CsVN2 in Fd-3m by HSE06 -> computed minimum direct band gap 1.30 eV, computed E_gap with SO coupling 1.28 eV